Calculated properties

SrRuO3 [I4/mcm]; PBEsol+DMFT; electronic specific-heat coefficient γ 39.160 mJ/(mol K²) [measured: SrRuO3 (Pnma): Sommerfeld coefficient = 33 mJ/(mol K²)]
yttrium ruthenium silicide (YRuSi) [Pnma, #62]; r²SCAN; E above hull 20 meV per atom; atomization energy per atom 5.89 eV/atom; DOS at E_F 0.76 per eV per atom; Sommerfeld parameter γ from the bare DOS at E_F 5.40 mJ/(mol K²); ρ 6.76 g/cm^3
scandium zinc aluminum germanide (Sc₃ZnAl₇Ge) [Pmmm, #47]; r²SCAN, harmonic; upper edge divided by lower edge of the lowest-frequency gap in the r2SCAN phonon spectrum (set to 1 without a gap) 1; zero-point energy (ZPE) calculated with r2SCAN 42.1 meV per atom; vibrational contribution to the entropy at 298 K using the r²SCAN functional 307 J/(mol K)
erbium iron silicide (ErFe₂Si₂) [I4/mmm, #139], (001) biaxial strain, ε_∥ = +2%, ε_⊥ = 0; PBEsol+DMFT; electronic specific-heat coefficient γ 13.930 mJ/(mol K²)
tin tantalum molybdenum sulfide (SnTaMoS₆) [P3m1, #156], at a pressure of 1.5 GPa; PBEsol+DMFT; electronic specific-heat coefficient γ 7.281 mJ/(mol K²)
CaHfBi [P4/nmm]; r²SCAN+rVV10; E above hull 73 meV per atom; atomization energy per atom 4.41 eV/atom; DOS at E_F 0.29 per eV per atom; Sommerfeld parameter γ from the bare DOS at E_F 2.01 mJ/(mol K²); ρ 8.78 g/cm^3; SOC-corrected formation energy -0.568 eV/atom
zirconium palladium phosphide (Zr₆PdP₂) [P6̄2m, #189]; r²SCAN; E above hull 87 meV per atom; atomization energy per atom 5.88 eV/atom; DOS at E_F 0.73 per eV per atom; Sommerfeld parameter γ from the bare DOS at E_F 15.39 mJ/(mol K²); ρ 6.83 g/cm^3
intermetallic HfCoPdIn [P4/nmm, #129]; PBEsol+DMFT; electronic specific-heat coefficient γ 14.796 mJ/(mol K²)
intermetallic Zr₃Cu₂AuAl₃ [P6̄2m, #189]; r²SCAN; E above hull 11 meV per atom; atomization energy per atom 4.87 eV/atom; DOS at E_F 0.30 per eV per atom; Sommerfeld parameter γ from the bare DOS at E_F 6.39 mJ/(mol K²); ρ 7.27 g/cm^3; SOC-corrected formation energy -0.549 eV/atom
intermetallic Mg₄Pd₃Pt₂ [P3̄m1, #164]; r²SCAN; E above hull 60 meV per atom; atomization energy per atom 4.10 eV/atom; DOS at E_F 0.29 per eV per atom; Sommerfeld parameter γ from the bare DOS at E_F 6.12 mJ/(mol K²); ρ 9.59 g/cm^3; SOC-corrected formation energy -0.685 eV/atom
tantalum zinc carbide (Ta₃ZnC₂) [P6₃/mmc, #194]; r²SCAN; E above hull 68 meV per atom; atomization energy per atom 7.29 eV/atom; DOS at E_F 0.38 per eV per atom; Sommerfeld parameter γ from the bare DOS at E_F 5.34 mJ/(mol K²); ρ 13.23 g/cm^3; SOC-corrected formation energy -0.524 eV/atom
intermetallic WMnRh₆ [P4/mmm, #123]; r²SCAN; E above hull 0.0 meV per atom; atomization energy per atom 5.76 eV/atom; DOS at E_F 0.67 per eV per atom; Sommerfeld parameter γ from the bare DOS at E_F 12.64 mJ/(mol K²); ρ 12.76 g/cm^3; SOC-corrected formation energy -0.275 eV/atom
intermetallic Ba₂NiCuZn₆ [Fm3̄m, #225]; r²SCAN; E above hull 76 meV per atom; atomization energy per atom 2.29 eV/atom; DOS at E_F 0.57 per eV per atom; Sommerfeld parameter γ from the bare DOS at E_F 13.4 mJ/(mol K²); ρ 6.11 g/cm^3
LaNi2SiH [Cmcm]; r²SCAN; E above hull 14 meV per atom; atomization energy per atom 4.71 eV/atom; DOS at E_F 0.32 per eV per atom; Sommerfeld parameter γ from the bare DOS at E_F 3.80 mJ/(mol K²); ρ 6.90 g/cm^3
silver nickel iodide (AgNi₂I₆) [P3̄1m, #162]; r²SCAN+U+rVV10; E above hull 35 meV per atom; DOS at E_F 0.66 per eV per atom; Sommerfeld parameter γ from the bare DOS at E_F 14.04 mJ/(mol K²); ρ 5.93 g/cm^3; SOC-corrected formation energy -0.208 eV/atom
thallium gold selenide (TlAuSe) [Pmma, #51]; a learned potential, harmonic, on a structure that the potential relaxed and DFT didn't; ω_upper/ω_lower of the lowest phonon gap (MLIP, 1 if none) 1.4; ZPE (MLIP) 16.5 meV per atom; vibrational contribution to the entropy at T = 298 K (ML potential) 161.7 J/(mol K)
barium telluride (Ba₂Te₃) [I4₁/amd, #141]; r²SCAN+rVV10; E above hull 78 meV per atom; atomization energy per atom 4.02 eV/atom; DOS at E_F 0.65 per eV per atom; Sommerfeld parameter γ from the bare DOS at E_F 7.65 mJ/(mol K²); ρ 5.86 g/cm^3; SOC-corrected formation energy -1.632 eV/atom
indium tantalum oxide (InTaO₄) [C2/m, #12]; r²SCAN; S_vib at 50 K 9.0 J/(mol K); S_vib at 100 K 32.4 J/(mol K); S_vib at 200 K 82.8 J/(mol K); S_vib at 298 K 124.2 J/(mol K); S_vib at 600 K 213.6 J/(mol K); S_vib at 1000 K 286.2 J/(mol K)
intermetallic Au₈Zn₂Al [C2/m, #12]; r²SCAN; E above hull 15 meV per atom; atomization energy per atom 3.27 eV/atom; DOS at E_F 0.27 per eV per atom; Sommerfeld parameter γ from the bare DOS at E_F 7.2 mJ/(mol K²); ρ 15.46 g/cm^3; SOC-corrected formation energy -0.190 eV/atom
calcium ruthenium oxide (CaRu₂O₆) [P3̄1m, #162]; r²SCAN, quasi-harmonic to first order, at constant pressure, with the electrons' part, if any; heat capacity at constant pressure at 300 K (r2SCAN) 171.0 J/(mol K)
(010)-oriented intermetallic CrIr₅ surface [Cmmm, #65], 5.7 Å thick film; PBEsol+DMFT; electronic specific-heat coefficient γ 21.924 mJ/(mol K²)
silver gold fluoride (Ag₃AuF₈) [C222, #21]; r²SCAN; E above hull 116 meV per atom; atomization energy per atom 2.78 eV/atom; DOS at E_F 0.33 per eV per atom; Sommerfeld parameter γ from the bare DOS at E_F 9.4 mJ/(mol K²); ρ 5.55 g/cm^3; SOC-corrected formation energy -1.204 eV/atom
intermetallic Y₃AgAl₂ [P4/mmm, #123]; r²SCAN; E above hull 27 meV per atom; atomization energy per atom 4.14 eV/atom; DOS at E_F 0.60 per eV per atom; Sommerfeld parameter γ from the bare DOS at E_F 8.46 mJ/(mol K²); ρ 5.02 g/cm^3
Na3Cr2PaTe6 [C2/m]; r²SCAN+rVV10; E above hull 40 meV per atom; atomization energy per atom 3.59 eV/atom; DOS at E_F 0.30 per eV per atom; Sommerfeld parameter γ from the bare DOS at E_F 8.5 mJ/(mol K²); ρ 5.75 g/cm^3; SOC-corrected formation energy -0.859 eV/atom
BaSrAlNbO6 [F-43m]; r²SCAN; average linear CTE at 300 K 8.104 ppm/K; macroscopic Grüneisen parameter at 300 K 1.667; constant-pressure heat capacity (Cp) at 300 K 197.1 J/(mol K); entropy at 298.15 K 195.9 J/(mol K)
(110)-oriented intermetallic ScHfRhCo surface [F4̄3m, #216], 8.9 Å thick film; PBEsol+DMFT; electronic specific-heat coefficient γ 8.256 mJ/(mol K²)
Rh2Pt [Immm]; PBEsol+DMFT; electronic specific-heat coefficient γ 12.750 mJ/(mol K²)
VCrRh2 [P4/mmm]; r²SCAN; E above hull 47 meV per atom; atomization energy per atom 5.04 eV/atom; DOS at E_F 0.67 per eV per atom; Sommerfeld parameter γ from the bare DOS at E_F 6.32 mJ/(mol K²); ρ 9.53 g/cm^3
La12Co5Bi [Immm]; r²SCAN; E above hull 57 meV per atom; atomization energy per atom 4.21 eV/atom; DOS at E_F 0.79 per eV per atom; Sommerfeld parameter γ from the bare DOS at E_F 33.5 mJ/(mol K²); ρ 6.91 g/cm^3; SOC-corrected formation energy -0.146 eV/atom
GaHf₄SiC₂ [P6̄m2, #187]; r²SCAN; E above hull 85 meV per atom; atomization energy per atom 6.87 eV/atom; DOS at E_F 0.32 per eV per atom; Sommerfeld parameter γ from the bare DOS at E_F 5.92 mJ/(mol K²); ρ 10.96 g/cm^3; SOC-corrected formation energy -0.846 eV/atom
amorphous Fe₅₉Cr₉B₃₂ (at.%); r²SCAN (remark: a learned potential made the glass); vibrational entropy (300 K) 2.60 k_B per atom; vibrational zero-point energy 57.8 meV per atom
intermetallic BaRuGa₂Al [P4/mmm, #123]; r²SCAN; E above hull 124 meV per atom; atomization energy per atom 4.03 eV/atom; DOS at E_F 0.51 per eV per atom; Sommerfeld parameter γ from the bare DOS at E_F 5.95 mJ/(mol K²); ρ 5.97 g/cm^3